Calculated properties

DFT (PBEsol) predicts that Mg2CdZnO4 in P4/mmm, tetragonal (+2% equibiaxial strain in (110)) has an energy relative to the unstrained structure of 7.422 meV per atom and a mean in-plane stress (negative in compression) of 5.687 GPa.
DFT (PBE) predicts that ordered Sc0.5In0.5N in R3m, rhombohedral (uniaxially strained by +2.25% along [11-20]) has an energy relative to the unstrained structure of 3.113 meV per atom and a tension-positive uniaxial stress of 2.914 GPa.
DFT (PBE) gives rock-salt BaSe in Fm-3m (-1.5% biaxial strain in the (001) plane) an energy relative to the unstrained structure of 5.159 meV per atom and a mean in-plane stress (negative in compression) of -1.482 GPa.
Stillinger-Weber (force field) gives hexagonal zinc telluride in P6_3mc, hexagonal (-2.4% equibiaxial strain in (0001)) an energy relative to the unstrained structure of 9.264 meV per atom and a mean in-plane stress (negative in compression) of -2.341 GPa.